| compound | space group | case | theory | remark | result |
|---|---|---|---|---|---|
| Sc5Bi | Cmmm | - | r2SCAN | - | free-carrier plasma energy without interband screening 2.26 eV; lowest of the three principal unscreened plasma energies 2.07 eV; lowest-energy plasmon 13.61 eV; total solar absorptance of an opaque surface 49 %; luminous transmittance of a 10 nm thick film 35 %; width of the hyperbolic frequency range 0.00 eV |
| kagome FeSn | P6/mmm | Cu in dilute solid solution | r2SCAN | it replaces Fe; with a chemical potential of 0.0 eV for the replaced atom | enthalpy of solution from the pure element 0.32 eV |
| Pd2AgSn | Fm-3m | - | r2SCAN | metallic, and in good metals electrons carry most of the heat | ratio of bulk modulus to shear modulus 5.36; speed of sound (longitudinal) 4.06 km s⁻¹; transverse wave speed cT 1.57 km s⁻¹; mean sound speed 1.78 km s⁻¹; Debye temperature θD 207 K; minimum lattice thermal conductivity κ_min 0.61 W m-1 K-1 |
| rhombohedral Mn2FeTaO6 | R3 | - | r2SCAN | - | formation energy from the elements -2.3 eV/atom |
| hexagonal LaPtAl | P-62m | - | r2SCAN | - | plasma energy ħω_p 2.93 eV; √⟨v_F²⟩ 3.38 ×10⁵ m/s; product of electrical resistivity ρ and carrier mean free path λ 21.8 ×10⁻¹⁶ Ω m²; min. plasma freq. 2.64 eV; max. plasma freq. 3.45 eV; ρλ product along the best axis 16.0 ×10⁻¹⁶ Ω m² |
| cubic CaYIrPd | F-43m | - | r2SCAN | metallic, and in good metals electrons carry most of the heat | ratio of bulk modulus to shear modulus 2.73; speed of sound (longitudinal) 4.09 km s⁻¹; transverse wave speed cT 2.03 km s⁻¹; mean sound speed 2.28 km s⁻¹; Debye temperature θD 249 K; minimum lattice thermal conductivity κ_min 0.61 W m-1 K-1 |
| tetragonal Sr2LaPt4Sn3 | P-4m2 | - | r2SCAN | - | Sr-site Vzz 2.12 ×10²¹ V/m²; electric field gradient asymmetry η at the strontium nucleus 0.17; abs(CQ) for Sr 15.7 MHz; highest Sr NQR frequency 2.61 MHz; La-site Vzz 19.3 ×10²¹ V/m²; electric field gradient asymmetry η at the lanthanum nucleus 0.00 |
| 3R delafossite YCuO2 | - | -1% equibiaxial strain in (11-20) | PBEsol | - | average volume per atom 15 Å³/atom |
| orthorhombic Li3SbS4 | Pmn2_1 | 121Sb Mössbauer resonance | r2SCAN | - | chemical isomer shift of antimony with respect to InSb 2.75 mm/s; antimony nuclear quadrupole coupling e²Qq -0.34 mm/s; Sb-site Vzz 0.77 ×10²¹ V/m²; electric field gradient asymmetry η at the antimony nucleus 0.15 |
| BaPt4Ga4 | P42/nmc | - | r2SCAN | - | reflectivity (450 nm) 52 %; reflectivity (550 nm) 63 %; reflectivity (633 nm) 63 %; reflectivity (650 nm) 63 % |
| tetragonal IrRuNi4Al6 | I4mm | - | r2SCAN | - | calculated electronic band gap 0.0 eV |
| tetragonal CaLaPt5Ge2 | P4/mmm | - | r2SCAN | - | density of states at the Fermi energy 0.37 per eV per atom |
| monoclinic Cs2Np2O7 | C2/m | - | r2SCAN+U | - | average volume per atom 19 Å³/atom |
| tetragonal BeZn3O4 | I-42m | P = 7.5 GPa | HSE06 | - | lowest zone-center optical phonon frequency (negative if imaginary) 149.0 1/cm |
| monoclinic Fr2Zn2S3 | C2/m | - | r2SCAN+rVV10 shifted to the HSE06 gap | - | direct absorption onset at α = 1 μm⁻¹ 3.06 eV; calculated onset energy in excess of the band gap Eg 0.30 eV; direct absorption onset at α = 10 μm⁻¹ 4.22 eV; direct contribution to the absorption coefficient at 589 nm 0.00 per μm; ideal solar cell efficiency for a 0.5 μm thick absorber with direct absorption only 5.0 % |
| 3C-SiC | - | N(C)-N(C) complex | HSE06 | - | total magnetic moment in charge state +2 0 μ_B |